DFT results

Compound  Symmetry  Theory  (v_peak − vd(2E_peak))/v_peak for electrons at 600 K [%]  Peak electron drift velocity at 600 K [10⁷ cm/s]  E-field to attain 90% of max. electron velocity (600 K) [kV/cm]  μe along the field (Monte Carlo, 600 K) [cm²/Vs]  Electron ⟨E⟩ at 100 kV/cm, 600 K [eV]  600 K electron v_avg from x = 0 to 50 nm under an applied field of 100 kV/cm [10⁷ cm/s]
Al1 Ge1 P1  P3m1, #156  ensemble Monte Carlo (on r2SCAN's valleys corrected by HSE06)  10  0.665  91  110  0.152  0.63